- orthorhombic InPdSr (Pnma, orthorhombic): PBEsol volume of the conventional unit cell (Z = 4) 288.9 Å³
- monoclinic Nb2AlScTe6 (P21/c, monoclinic): r2SCAN+rVV10 volume of the conventional unit cell 1106 Å³, number of formula units Z 4
- NbMoCu6 (P4/mmm): r2SCAN cell volume 102.7 Å³, number of formula units Z 1, volume per atom 12.84 Å³
- rhombohedral LaRbSe2 (R-3m, rhombohedral): SCAN volume of the unit cell (hexagonal axes) 408.9 Å³, number of formula units Z 3, volume per atom 34.07 Å³